Simulation summary

| Crystal | Symmetry | Case | Theory | Remark | Result |
|---|---|---|---|---|---|
| α-quartz SiO2 | P3221 | Ga on Si's site next to Ga on Si's site | HSE | the host may rearrange around Ga_Si–Ga_Si(+1); shallow levels aren't counted | most positive stable net charge 1 e |
| monoclinic zirconium(IV) oxide | P2$_{1}$/c | Ta dopant on a Zr site neighboring a Sc dopant on a Zr site (TaZr–ScZr) | HSE | shallow levels aren't counted | most positive stable net charge 2 e; minimum stable charge -1 e |